First-principles data

Within r²SCAN, Ag2Cu2TiS4 (I-42m, no. 121) is found to have a density-of-states mass of conduction electrons of 4.0 mₑ, a CB effective density of states at 300 K of 2e+20 cm⁻³, a ΔE to next CB of 0.00 eV, a hole eff. mass of 1.4 mₑ, a hole density-of-states effective mass of 2.8 mₑ and a valence band effective density of states N_v at 300 K of 1.2e+20 cm⁻³.
Within PET-OMat-S (machine-learned potential), ordered Mg0.5Cd0.5S (P3m1, no. 156) is found to have a volume of 25 Å3/atom.
Interstitial S in Ba2TiS4 (Pnma) was studied in DD-RSH-CAM, where its E(+2/0) - E_VBM equals 0.90 eV, its E_CBM - E(+2/0) equals 2.68 eV, its E(0/-2) - E_VBM equals 2.95 eV and its E_CBM - E(0/-2) equals 0.63 eV.
V3Ir5 (Cmmm) was studied in r²SCAN, where its plasma frequency ω_p equals 3.91 eV, its root-mean-square Fermi velocity equals 3.88 ×10⁵ m/s, its ρ·λ equals 13.7 ×10⁻¹⁶ Ω m², its minimum plasma energy ħω_p equals 3.50 eV, its largest intraband plasma frequency equals 4.60 eV and its product of resistivity and electron mean free path along the most favourable axis equals 9.85 ×10⁻¹⁶ Ω m².
Within HSE06, NaAsTe2 (C2) is found to have a computed smallest direct band-gap energy E_g,dir of 1.28 eV and a computed E_g^SOC of 0.82 eV.
Co4Al3Ge (Im-3m) was studied in r²SCAN, where its volume equals 11 Å3/atom.
YMg3Pd4 (P4/mmm, no. 123) was studied in r²SCAN, where its ε_2^inter(3 eV) equals 7.2 and its ε_2^inter(5 eV) equals 4.3.
Electrons in MgGa2SnN4 (I-42m) was studied in r2SCAN+SOC, where its largest ratio of power factor to scattering time at 300 K equals 1.6 ×10¹⁰ W/(m K² s), its largest ratio of power factor to scattering time at 600 K equals 4.4 ×10¹⁰ W/(m K² s) and its largest ratio of power factor to scattering time at 900 K equals 7.9 ×10¹⁰ W/(m K² s).